r²SCAN run on (1 1 0)-oriented cubic ordered Mg0.75Zn0.25Te surface [P-43m] finished: surface formation energy = 0.36 J/m^2
r²SCAN run on (1 0 3)-oriented tetragonal Pd2Si2Y surface [I4/mmm] finished: surface formation energy = 1.37 J/m^2
r²SCAN run on (10-12)-oriented hP16-B3W surface finished: surface formation energy = 3.23 J/m^2
r²SCAN run on (10-11)-oriented hexagonal BOs surface finished: surface formation energy = 3.43 J/m^2
r²SCAN+U run on (2 1 1)-oriented tetragonal N2NiO6 surface [I4_1/a] finished: surface formation energy = 0.20 J/m^2
r²SCAN run on Pb4Sn2TaSbO13 [C2], (110) surface finished: surface formation energy = 1.12 J/m^2
r²SCAN run on (1 0 0)-oriented tetragonal IN3Rb2 surface [P4/mbm], 12.4 Å film finished: surface formation energy = 0.18 J/m^2
r²SCAN run on (2 0 -1)-oriented monoclinic N5PSi2Zn surface [P2_1] (remark: may be polar) finished: surface formation energy = 1.63 J/m^2